First-principles data

* La2CuTe (Cmcm): r2SCAN+rVV10 elastic constant (C11) 83.9 GPa, elastic constant (C12) 43.5 GPa, elastic constant (C13) 52.1 GPa, elastic constant (C22) 99.9 GPa, elastic constant (C23) 24.4 GPa, elastic constant (C33) 83.4 GPa
* La2HfO5 (Pnma): r2SCAN elastic constant (C44) 71.0 GPa, elastic constant (C55) 44.4 GPa, elastic constant (C66) 62.1 GPa
* TiGeSi (Cmcm): r2SCAN elastic constant (C11) 260 GPa, elastic constant (C12) 64.6 GPa, elastic constant (C13) 91.5 GPa, elastic constant (C22) 169 GPa, elastic constant (C23) 65.9 GPa, elastic constant (C33) 291 GPa
* cubic MgCuP (F-43m): r2SCAN elastic constant (C11) 144 GPa, elastic constant (C12) 57.9 GPa, elastic constant (C44) 42.9 GPa
* Zr2CO (C2/c): r2SCAN elastic constant (C44) 102 GPa, elastic constant (C55) 98.8 GPa, elastic constant (C66) 167 GPa, elastic constant (C15) -8.4 GPa, elastic constant (C25) 4.0 GPa, elastic constant (C35) -6.4 GPa
* triclinic C22H19NOSe (P1): r2SCAN+rVV10 elastic constant (C44) 3.0 GPa, elastic constant (C55) 3.1 GPa, elastic constant (C66) 4.6 GPa, elastic constant (C14) 0.4 GPa, elastic constant (C15) 0.1 GPa, elastic constant (C16) -1.0 GPa
* triclinic ZnF6 (P-1): r2SCAN+rVV10 elastic constant (C44) 3.9 GPa, elastic constant (C55) 8.9 GPa, elastic constant (C66) 7.3 GPa, elastic constant (C14) 0.3 GPa, elastic constant (C15) 2.3 GPa, elastic constant (C16) 1.2 GPa
* triclinic Hf2Ti4TaNb2 (P-1): r2SCAN elastic constant (C24) -3.5 GPa, elastic constant (C25) -23.1 GPa, elastic constant (C26) 3.7 GPa, elastic constant (C34) 7.8 GPa, elastic constant (C35) 2.5 GPa, elastic constant (C36) -5.6 GPa
* rhombohedral RbRhSe2 (R-3m): r2SCAN elastic constant (C11) 123 GPa, elastic constant (C12) 36.5 GPa, elastic constant (C13) 35.5 GPa, elastic constant (C33) 78.0 GPa, elastic constant (C44) 30.9 GPa, elastic constant (C14) 16.9 GPa
* monoclinic NaNdP4O12 (P21/c): r2SCAN elastic constant (C11) 119 GPa, elastic constant (C12) 27.3 GPa, elastic constant (C13) 30.8 GPa, elastic constant (C22) 100 GPa, elastic constant (C23) 12.1 GPa, elastic constant (C33) 101 GPa
* CoRh2Te4 (C2/m): r2SCAN elastic constant (C46) 4.6 GPa
* cubic Sr3AlO (Pm-3m): r2SCAN+rVV10 elastic constant (C11) 75.9 GPa, elastic constant (C12) 28.9 GPa, elastic constant (C44) 36.4 GPa
* monoclinic Sn3MoF9 (Cc): r2SCAN+U elastic constant (C44) 3.0 GPa, elastic constant (C55) 14.0 GPa, elastic constant (C66) 14.2 GPa, elastic constant (C15) 0.8 GPa, elastic constant (C25) 3.2 GPa, elastic constant (C35) 0.4 GPa
* Y2PtZn (Amm2): r2SCAN elastic constant (C44) 10.3 GPa, elastic constant (C55) 31.0 GPa, elastic constant (C66) 40.4 GPa
* WCoP (Pnma): r2SCAN elastic constant (C11) 427 GPa, elastic constant (C12) 236 GPa, elastic constant (C13) 222 GPa, elastic constant (C22) 398 GPa, elastic constant (C23) 187 GPa, elastic constant (C33) 508 GPa
* monoclinic SrCaN (C2/m): r2SCAN+rVV10 elastic constant (C46) -4.9 GPa